Calculations on melt-quenched amorphous In2O3-ZnO-Ga2O3-Al2O3 (21.9 mol% In2O3, 20.3 mol% Ga2O3 and 14.1 mol% Al2O3, balance ZnO) with r²SCAN with HSE06's shift (remark: a learned potential made the glass) yield a n (λ = 633 nm) of 1.958.